Calculated properties

crystal  space group  theory  result
Sb6SSe2Te6  Cm  SevenNet-l3i5+D3(BJ) (machine-learned potential)  unit cell volume (30 atoms) 867.4 Å³; volume per atom 28.91 Å³
tetragonal Co$_{3}$Ni$_{2}$Be$_{4}$B  #123  r2SCAN  unit cell volume 82.90 Å³; number of atoms in the cell 10
CsCu2Cl2I  P21/m  r2SCAN  unit cell volume 348.3 Å³; number of formula units Z 2; volume per atom 29.03 Å³
orthorhombic MnInF$_{5}$  #63  PBE+U  volume of the conventional unit cell 446.0 Å³; number of formula units Z 4
tetragonal Pt$_{4}$Ag$_{6}$LiAu  #139  r2SCAN  cell volume V (Z = 2) 388.2 Å³
trigonal PdNi$_{6}$Cu$_{2}$Sn$_{3}$  #164  PBEsol  cell volume V (12 atoms) 157.0 Å³
tetragonal SrPd$_{4}$O$_{5}$  #87  PBEsol  cell volume V (20 atoms) 242.2 Å³
orthorhombic AuRuO$_{2}$  #31  r2SCAN  unit-cell volume (80 atoms) 1002 Å³
SrCuSn2Ge  I4mm  r2SCAN  unit cell volume 237.2 Å³; number of formula units Z 2
Na2CaOF2  P4/mmm  PBE  unit cell volume (6 atoms) 101.9 Å³
triclinic Ta$_{5}$Cu  #2  HSE12s  conventional cell volume 103.4 Å³; number of formula units Z 1; volume per atom 17.23 Å³
Mg2HgZnTe4  Pmm2  PET-OMat-S (machine-learned potential)  volume of the conventional unit cell (8 atoms) 270.2 Å³